Computed values

CuMgBaAs<sub>2</sub> (100) (I-4m2), 4.2 Å film | WC (remark: doubtful: it includes the strain energy of another functional's geometry) | specific surface energy 0.80 J m-2
Ni<sub>8</sub>As (I4/mmm) | r²SCAN | σ<sub>abs</sub>/V for a small spherical nanoparticle in water at λ = 400–700 nm 16 μm²/μm³ | σ<sub>abs</sub>/V for a small spherical nanoparticle in water at λ = 700–1350 nm 3.4 μm²/μm³
AgNiF3 (R-3) | r2SCAN+U | μ_Ni 1.74 μ_B | μ_F 0.06 μ_B
Ta<sub>2</sub>La<sub>2</sub>CaN<sub>6</sub> (I4/mmm), valence-band holes | HSE06 + SOC | thermopower S with 1e+18 carriers/cm³ at room temperature 515 μV K⁻¹ | thermopower S with 1e+19 carriers/cm³ at room temperature 317 μV K⁻¹ | thermopower S with 1e+20 carriers/cm³ at room temperature 123 μV K⁻¹ | thermopower S with 1e+21 carriers/cm³ at room temperature 34 μV K⁻¹
Cmcm SnSe(010) on F-43m AlSb(110) | r2SCAN+rVV10 with HSE06 band edges | valence band discontinuity ΔE<sub>v</sub> (positive if higher in SnSe) -0.549 eV | conduction band discontinuity ΔE<sub>c</sub> (positive if higher in SnSe) -1.61 eV
Al<sub>3</sub>Cu<sub>2</sub>NiY<sub>3</sub> (P31m) | HISS | density of states within about 0.4 eV of the Fermi energy 0.536 states/eV per atom
Ti2PSe (R3m) | r²SCAN | imaginary part of the interband dielectric function at 0.5 eV 51 | imaginary part of the interband dielectric function at 0.75 eV 36 | imaginary part of the interband dielectric function at 1 eV 26 | imaginary part of the interband dielectric function at 1.25 eV 21 | imaginary part of the interband dielectric function at 1.5 eV 19 | imaginary part of the interband dielectric function at 2 eV 12
GaTeS<sub>3</sub> (P2<sub>1</sub>/c) | r2SCAN+rVV10 | average volume of gallium atoms by Bader partitioning 11.9 Å³ | average volume of tellurium atoms by Bader partitioning 27.0 Å³ | average volume of sulfur atoms by Bader partitioning 28.9 Å³
hafnon (hafnium orthosilicate), yttrium–silicon defect pair (Y<sub>Hf</sub>–Si<sub>Hf</sub>) | PBE0 (remark: the host may rearrange around Si_Hf–Y_Hf(+1); the host may rearrange around Si_Hf(+2)) | E<sub>b</sub> (> 0 is attractive) for Si<sub>Hf</sub><sup>2+</sup> + Y<sub>Hf</sub><sup>-</sup> ⇌ (Si<sub>Hf</sub>–Y<sub>Hf</sub>)<sup>+</sup> 0.85 eV
Cu<sub>2</sub>Pd<sub>6</sub>B (Fm-3m) | r²SCAN | volume per atom 13.9 Å^3/atom
Mg<sub>8</sub>Sb (I4/mmm) | r²SCAN | spectral width of the hyperbolic regime 0.00 eV | average interband ε₂ between 800 and 2500 nm 61
In<sub>2</sub>Eu (P6<sub>3</sub>/mmc) | r²SCAN | stiffness coefficient c<sub>11</sub> 95.6 GPa | stiffness coefficient c<sub>12</sub> 36.1 GPa | stiffness coefficient c<sub>13</sub> 20.0 GPa | stiffness coefficient c<sub>33</sub> 65.9 GPa | stiffness coefficient c<sub>44</sub> 43.6 GPa